DFT-PBEsol predicts that hexagonal CuNb2C (space group P6_3/mmc) (wavelength: 800, thickness: 10) has a yellowness b* of -1, a chroma C* of 7, a share of sunlight that a flat surface absorbs of 44 %, a transmittance of daylight through a film 10 nm thick of 27 %, a width of the hyperbolic range of photon energy of 0.00 eV and a contrast of the reflectance between polarisations at 800 nm of 10 points.
DFT-PBEsol predicts that monoclinic Zr5Na4S11 (space group P2/m) has a density of 3.41 g/cm³ and a states at Fermi level of 0.27 per eV per atom.
PET-OMAD-S+D3(BJ) (machine-learned potential) predicts that an isolated sheet of rhombohedral ScYCl6 (space group R3) (2 layers) has a cleavage energy of 0.26 J/m².
DFT-r2SCAN predicts that cubic ordered Tm3In0.5Al0.5 (space group Fm-3m) (remark: 4f moments left out; the magnetic order is undecided) has a largest atomic moment of 0.14 μB, a magnetisation of 0.07 T, a size of the spin polarisation at Fermi level of 11 % and a lead of parallel spins over the best other order of 1 meV per magnetic atom.
PBE+D3 predicts that an isolated sheet of CdCl2-type MgCl2 (2 layers) has a cleavage energy of 0.19 J/m².
PW91 gives rhombohedral MnZnSe2 (space group R3m) a theoretical band gap of 0.21 eV.
DFT-HSE06 predicts that rhombohedral CaAl2O7B2 (space group R-3c) has a net magnetic moment of 0.00 μB per atom.
r²SCAN+rVV10 gives Cu3AgBr4 (space group Pm-3m) (remark: doubtful: it includes the strain energy of another functional's geometry) a formation energy of -0.37 eV per atom.
DFT-r2SCAN gives tetragonal PtLi3H3 (space group P4/mmm) a density of 5.48 g/cm³, an energy above competing phases of 16 meV/atom, a cohesive energy of 3.00 eV/atom and a states at Fermi level of 0.08 per eV per atom.
DFT-r2SCAN gives tetragonal PaBaKO4 (space group P4/mmm) a formation energy of -3.21 eV per atom.
DFT (LDA) predicts that rhombohedral Ti2ZnMgO6 (space group R3) (compare: mixture) has a volume in LDA of 9.89 Å³ per atom and a formation energy in LDA of -3.016 eV per atom.
As measured, BP (F-43m) has an electron mass of 0.67 m_e (zincblende, 300 K). DFT-PBEsol gives zinc-blende BP a mean electron effective mass of 0.31 electron masses.
DFT (LDA) predicts that tetragonal MgGeN2 (space group I-42d) has a volume of 11.5 Å³ per atom.
Measurements on In2O3 (cubic, Ia-3) find an electron mass of 0.3 m_e. r²SCAN+D3(BJ) predicts that corundum-type In2O3 (space group R-3c) has a mean electron effective mass of 0.19 electron masses.
r²SCAN+rVV10 predicts that monoclinic Hf2PtN2Br4 (space group C2/m) has a net magnetic moment of 0.00 μB per atom.
DFT-PBE predicts that trigonal ordered Hg0.5Zn0.5S (space group P3m1) has a formation energy of -0.47 eV per atom.
rev-vdW-DF2 predicts that monoclinic K4H4O (space group Cm) has a net magnetic moment of 0.00 μB per atom.
DFT-r2SCAN gives orthorhombic CoMnAs (space group Pnma) a volume of 13.3 Å³ per atom.
HSE06+D3 gives rhombohedral LuOCl (space group R-3m) a volume of 17.8 Å³ per atom.
Experiment gives ScKO2 (R-3m) a density of 3.46 g/cm³ (α-NaFeO2 type, powder). DFT-r2SCAN predicts that rhombohedral ScKO2 (space group R-3m) has a density of 3.53 g/cm³ and a cohesive energy of 5.66 eV/atom.
DFT-r2SCAN gives hexagonal BeMgSi (space group P6_3/mmc) a formation energy of 0.01 eV per atom.
DFT-r2SCAN predicts that TiOF2 (space group P2/m) has a net magnetic moment of 0.00 μB per atom.
r²SCAN+U predicts that orthorhombic FeBaRaTeO6 (space group Cccm) has a density of 7.56 g/cm³.
DFT-r2SCAN gives antifluorite SnMg2 (+3% biaxial strain in the (001) plane, other dimensions held) a lowest optical phonon at the zone centre (negative if imaginary) of 172.4 cm⁻¹.
r²SCAN+U gives orthorhombic Fe3Na4O8 (space group P2_12_12_1) a density of 3.75 g/cm³ and an energy above competing phases of 64 meV/atom.
r²SCAN+rVV10 gives Cd2C (space group Fm-3m) a volume of 16.4 Å³ per atom.
In the lab, unstrained In2Au (Fm-3m) shows a resistivity of 6.3 μΩ cm (273 K). DFT-PBEsol predicts that blue gold (In2Au) (+2% biaxial strain in the (111) plane) has a lowest optical phonon at the zone centre (negative if imaginary) of 109.1 cm⁻¹, a resistivity from phonons at 300 K (in the basal plane) of 8.249 μΩ cm, a resistivity from phonons at 300 K (along c) of 8.320 μΩ cm, an electron-phonon coupling constant λ of 0.417 and an electrons' mean free path at 300 K of 14.62 nm.
r²SCAN+rVV10 predicts that monoclinic TeS2 (space group C2) has a formation energy of 0.05 eV per atom.
linear response in PBEsol predicts that hexagonal PtRa (space group P6_3/mmc) has an electron-phonon coupling λ of 0.11.
When SrAg2Si2 (I4/mmm) is measured, the density is 5.94 g/cm³ (ThCr2Si2 type, X-ray density, X-ray diffraction). DFT-r2SCAN gives SrAg2Si2 (space group I4/mmm) a density of 5.91 g/cm³, an energy above competing phases of 9 meV/atom, a cohesive energy of 3.68 eV/atom and a states at Fermi level of 0.28 per eV per atom.
r²SCAN+D4 predicts that monoclinic AsTeI (space group P2_1/m) has a holes' least distance to the next band, among the states near their edge of 0.23 eV, a hole mass in the lightest direction of 0.49 mₑ, a hole mass in the heaviest direction of 2.32 mₑ, a holes' distance to the next band at their edge of 0.58 eV and a mean mass of the heavier carrier of 0.84 mₑ.
DD-RSH-CAM with spin-orbit coupling gives Tl3PO4 (space group P63) a theoretical excess of the least direct gap over the band gap by DD-RSH-CAM of 0.41 eV.